First-principles data

ordered AlAs₀.₁₂₅P₀.₃₇₅Sb₀.₅ (R-3m) by DFT (r2SCAN) => cell volume (hexagonal axes) 952.0 Å³, number of atoms in the cell 48